DFT results

HSE06 run on LiAgGa2O4 (Pc) finished: net magnetic moment per f.u. = 0.00 μ_B
r²SCAN run on La2RhSi3 (P6/mmm) finished: net magnetic moment per f.u. = 0.00 μ_B
PBE run on orthorhombic FeCoMnNi (Pmmm, No. 47) (remark: another spin order may be lower) finished: net magnetic moment per f.u. = 4.18 μ_B
r²SCAN run on orthorhombic LiAl₂PN₄ (Pmn2₁, No. 31) finished: net magnetic moment per f.u. = 0.00 μ_B
AM05 run on Co3Ir (Pmm2) finished: net magnetic moment per f.u. = 4.8 μ_B
MS1 run on Cr2CSn (P63/mmc) (remark: another spin order may be lower) finished: net magnetic moment per f.u. = 2.68 μ_B
r²SCAN run on monoclinic Ba₄CuGaSi₂ (Cm, No. 8) finished: net magnetic moment per f.u. = 0.00 μ_B
PBEsol run on orthorhombic Ti₂V₄H₁₃ (Amm2, No. 38) finished: net magnetic moment per f.u. = 0.00 μ_B
r²SCAN run on cubic ZnCo₂S₄ (Fd3̄m, No. 227) finished: net magnetic moment per f.u. = 0.00 μ_B
PBEsol+SOC run on monoclinic V₄Cd₅O₁₂ (C2/c, No. 15) (remark: another spin order may be lower) finished: net magnetic moment per f.u. = 5.99 μ_B
r²SCAN run on monoclinic LiCrGe₂O₆ (C2/c, No. 15) finished: net magnetic moment per f.u. = 0.00 μ_B
PBE run on orthorhombic RbMnCrF₆ (Imma, No. 74) finished: net magnetic moment per f.u. = 0.00 μ_B
r²SCAN run on tetragonal CaZnAl₃ (I4mm, No. 107) finished: net magnetic moment per f.u. = 0.00 μ_B
r2SCAN+rVV10 run on Ag2HgSnSe2S2 (C2) finished: net magnetic moment per f.u. = 0.00 μ_B
r2SCAN+rVV10 run on monoclinic Ba₂Ca(O₂)₃ (C2/c, No. 15) finished: net magnetic moment per f.u. = 0.00 μ_B
PBE+U run on Cr7Ag6O14 (R-3) (remark: another spin order may be lower) finished: net magnetic moment per f.u. = 20.01 μ_B
r2SCAN-L run on BaLaFeTaO6 (I-4) (remark: another spin order may be lower) finished: net magnetic moment per f.u. = 4.0 μ_B
PBEsol run on tetragonal BaPdH₂ (P4/mmm, No. 123) finished: net magnetic moment per f.u. = 0.00 μ_B
r²SCAN run on rhombohedral Sc₂Zr₃ (R3̄m, No. 166) finished: net magnetic moment per f.u. = 0.00 μ_B
r²SCAN run on tetragonal PbZr(AsO₄)₂ (I4̄, No. 82) finished: net magnetic moment per f.u. = 0.00 μ_B
HISS run on tetragonal UFe₄Si₄ (I4/m, No. 87) (remark: not the ground state) finished: net magnetic moment per f.u. = 2.28 μ_B
r2SCAN+rVV10 run on tetragonal Cs₂AgF₆ (I4/mmm, No. 139) (remark: the magnetic order is undecided) finished: net magnetic moment per f.u. = 0.00 μ_B
r2SCAN+U run on monoclinic NbVO₅ (Cc, No. 9) finished: net magnetic moment per f.u. = 0.00 μ_B
r²SCAN run on antiperovskite Co3SnC (Pm-3m) finished: net magnetic moment per f.u. = 2.95 μ_B